Ru2Sn3 (space group Pcca) by r2SCAN → interband absorption onset energy 0.83 eV, solar absorptance αs (opaque) 50 %, daylight transmittance of a 10 nm film 21 %, hyperbolic bandwidth 0.00 eV, mean interband ε″ (800–2500 nm) 12
HfMoSn (space group I4mm) by r2SCAN → interband absorption onset energy 0.53 eV, solar absorptance αs (opaque) 45 %, daylight transmittance of a 10 nm film 15 %, hyperbolic bandwidth 0.00 eV, mean interband ε″ (800–2500 nm) 23
AgNbS2 (space group P63/mmc) by r2SCAN → interband absorption onset energy 0.68 eV, solar absorptance αs (opaque) 62 %, daylight transmittance of a 10 nm film 44 %, hyperbolic bandwidth 0.00 eV, mean interband ε″ (800–2500 nm) 7.5
TlAuSe (space group Imma) by r2SCAN+rVV10 → interband absorption onset energy 0.43 eV, solar absorptance αs (opaque) 60 %, daylight transmittance of a 10 nm film 30 %, hyperbolic bandwidth 0.00 eV, mean interband ε″ (800–2500 nm) 3.8